First-principles data

compound & space group & case & method & result \\
\hline
Nb3Br7Cl & P3m1 & - & r2SCAN+rVV10 & average electron effective mass 7.40 m_e \\
CsZn2GaSe4 & I222 & - & r2SCAN+D3(BJ)-ATM & V/N 30.1 A^3/atom \\
LaBC & P2_12_12_1 & - & r2SCAN & elastic tensor component C44 53.5 GPa; elastic tensor component C55 23.5 GPa; elastic tensor component C66 53.4 GPa \\
RbCuNpSe3 & Cmcm & - & r2SCAN+rVV10 shifted to the HSE06 gap & refractive index n (λ → ∞) 2.53; optical dielectric constant 6.41; RI at 589 nm 3.10; birefringence in the long-wavelength limit 0.399; optical birefringence at 589 nm 1.142; photon energy at which the direct absorption coefficient reaches 1 μm⁻¹ 2.10 eV \\
InSbS & C2/m & sheet, 1 layer & LDA & surface ionization energy 5.42 eV \\
Fe8CoNi & P3m1 & - & PET-OMat-S (machine-learned potential) & polycrystalline shear modulus in the Voigt-Reuss-Hill approximation 118.1 GPa; VRH Young's modulus 272.5 GPa; elastic tensor component C11 316.3 GPa; elastic tensor component C12 61.05 GPa; elastic tensor component C13 30.10 GPa; elastic tensor component C33 308.9 GPa \\
PdCu4Sb & F-43m & at 4 GPa & r2SCAN & lowest optical phonon frequency at Γ (imaginary shown as negative) 47.53 cm⁻¹ \\
orthorhombic barium disilicide (0 1 0) surface & - & Si termination above Ba2Si2, from the bulk band edges & HSE06 & surface ionization energy 4.10 eV \\